First-principles data

monoclinic NaAgZnCdIn2S6 (No. 6) by vdW-DF-C09 -> conventional cell volume 293.2 Å³, number of atoms in the cell 12
monoclinic YScAg4 (No. 12) by HSE06 -> conventional cell volume 242.6 Å³, number of atoms in the cell 12
Ga3Al2PAs4 (Cm) by PBEsol -> conventional cell volume 444.1 Å³, number of formula units Z 2, volume per atom 22.21 Å³
tetragonal CaZrO3 (No. 99) by AM05 -> conventional cell volume (5 atoms) 70.62 Å³
A15 V3Sn (Pm-3n) by PBEsol -> conventional cell volume 117.6 Å³, number of formula units Z 2
hexagonal PdSe (No. 194) by r²SCAN -> conventional cell volume (4 atoms) 73.69 Å³
orthorhombic HfSiO4 (No. 65) by PBE -> conventional cell volume (Z = 2) 123.4 Å³
Sr2ZnIn (P4/mmm) by r²SCAN -> conventional cell volume 126.8 Å³, number of formula units Z 1, volume per atom 31.70 Å³
cubic NiSi2 (No. 225) by r²SCAN -> conventional cell volume (12 atoms) 156.1 Å³
cubic perovskite CsCaCl3 (No. 221) by MS2 -> conventional cell volume (5 atoms) 158.6 Å³
trigonal SrHg5P4 (No. 164) by r²SCAN -> conventional cell volume (10 atoms) 236.0 Å³
hexagonal Sc3CuIn2Al3 (No. 189) by PBEsol -> conventional cell volume (Z = 1) 169.5 Å³